Computed values

Cu1 Mg1 Pd1 Pt1 [Pmmm, no. 47]; r2SCAN meta-GGA; mean interband ε2 from 800 to 2500 nm 18